formula, space group, theory, remark, result
Y3ScS6, P21/m, HSE06 + spin-orbit coupling, -, undoped Seebeck coefficient (900 K) -89 μV/K
1T-ZrS2, P-3m1, HSE06 + spin-orbit coupling, -, undoped Seebeck coefficient (900 K) -72 μV/K
trigonal Ag₂CaTe₂, "P3̄m1, No. 164", HSE06 + spin-orbit coupling, -, "undoped Seebeck coefficient (a, 900 K) -431 μV/K; undoped Seebeck coefficient (c, 900 K) -538 μV/K"
cubic titanium disulfide, "Fd3̄m, No. 227", r2SCAN + spin-orbit coupling, "The undoped crystal's own electrons and holes change the coefficient by 10 μV/K or more up to 10¹⁹ per cm³ at 300 K, up to 10²⁰ at 600 K and up to 10²⁰ at 900 K, and the second set's often at heavier doping and lower temperature too. Those values, of which some even have their sign reversed, hang on the gap, and on giving electrons and holes the same relaxation time. r2SCAN usually makes a gap too narrow. HSE06 gives these bands a gap of 0.23 eV", undoped Seebeck coefficient (300 K) -15 μV/K; undoped Seebeck coefficient (600 K) -2 μV/K; undoped Seebeck coefficient (900 K) 11 μV/K
trigonal ScAgSe₂, "P3̄m1, No. 164", r2SCAN + spin-orbit coupling, "The undoped crystal's own electrons and holes change the coefficient by 10 μV/K or more up to 10¹⁸ per cm³ at 900 K, and the second set's often at heavier doping and lower temperature too. Those values hang on the gap, and on giving electrons and holes the same relaxation time. r2SCAN usually makes a gap too narrow. HSE06 gives these bands a gap of 1.38 eV", undoped Seebeck coefficient (600 K) 189 μV/K; undoped Seebeck coefficient (900 K) 147 μV/K
orthorhombic In₂Te₃ (indium(III) telluride), "Imm2, No. 44", r2SCAN + spin-orbit coupling, "The undoped crystal's own electrons and holes change the coefficient by 10 μV/K or more up to 10¹⁸ per cm³ at 600 K and up to 10¹⁹ at 900 K, and the second set's often at heavier doping and lower temperature too. Those values, of which some even have their sign reversed, hang on the gap, and on giving electrons and holes the same relaxation time. r2SCAN usually makes a gap too narrow. HSE06 gives these bands a gap of 0.86 eV", "undoped Seebeck coefficient (a, 300 K) -235 μV/K; undoped Seebeck coefficient (a, 600 K) -106 μV/K; undoped Seebeck coefficient (a, 900 K) -68 μV/K; undoped Seebeck coefficient (b, 300 K) -981 μV/K; undoped Seebeck coefficient (b, 600 K) -570 μV/K; undoped Seebeck coefficient (b, 900 K) -504 μV/K"
cubic ordered Hg₀.₂₅Zn₀.₇₅S, "P4̄3m, No. 215", r2SCAN + spin-orbit coupling, -, undoped Seebeck coefficient (900 K) -610 μV/K
monoclinic Mo₂Er₂C₃, "C2/m, No. 12", r2SCAN + spin-orbit coupling, "The undoped crystal's own electrons and holes change the coefficient by 10 μV/K or more up to 10²¹ per cm³ at 300 K, up to 10²¹ at 600 K and up to 10²¹ at 900 K, and the second set's often at heavier doping and lower temperature too. Those values, of which some even have their sign reversed, hang on the overlap, and on giving electrons and holes the same relaxation time. r2SCAN can close a real gap", undoped Seebeck coefficient (300 K) -10 μV/K; undoped Seebeck coefficient (600 K) -15 μV/K; undoped Seebeck coefficient (900 K) -15 μV/K
trigonal CuMgLaP₂, "P3m1, No. 156", HSE06 + spin-orbit coupling, -, undoped Seebeck coefficient (600 K) 49 μV/K; undoped Seebeck coefficient (900 K) 27 μV/K
MoS2, P-6m2, r2SCAN + spin-orbit coupling, -, "undoped Seebeck coefficient (a, 900 K) -280 μV/K; undoped Seebeck coefficient (c, 900 K) 371 μV/K"
rhombohedral Sb₂Te₂S, "R3̄m, No. 166", r2SCAN + spin-orbit coupling, "The undoped crystal's own electrons and holes change the coefficient by 10 μV/K or more up to 10¹⁸ per cm³ at 300 K, up to 10¹⁹ at 600 K and up to 10¹⁹ at 900 K, and the second set's often at heavier doping and lower temperature too. Those values hang on the gap, and on giving electrons and holes the same relaxation time. r2SCAN usually makes a gap too narrow. HSE06 gives these bands a gap of 0.15 eV", "undoped Seebeck coefficient (a, 600 K) -54 μV/K; undoped Seebeck coefficient (a, 900 K) -34 μV/K; undoped Seebeck coefficient (c, 600 K) 159 μV/K; undoped Seebeck coefficient (c, 900 K) 212 μV/K"
rhombohedral Sn₂AgTeS₃, "R3̄m, No. 166", r2SCAN + spin-orbit coupling, "The undoped crystal's own electrons and holes change the coefficient by 10 μV/K or more up to 10¹⁹ per cm³ at 300 K, up to 10²⁰ at 600 K and up to 10²¹ at 900 K, and the second set's often at heavier doping and lower temperature too. Those values, of which some even have their sign reversed, hang on the gap, and on giving electrons and holes the same relaxation time. r2SCAN usually makes a gap too narrow. HSE06 gives these bands a gap of 0.49 eV", "undoped Seebeck coefficient (a, 300 K) -289 μV/K; undoped Seebeck coefficient (a, 600 K) -196 μV/K; undoped Seebeck coefficient (a, 900 K) -168 μV/K; undoped Seebeck coefficient (c, 300 K) 221 μV/K; undoped Seebeck coefficient (c, 600 K) 124 μV/K; undoped Seebeck coefficient (c, 900 K) 83 μV/K"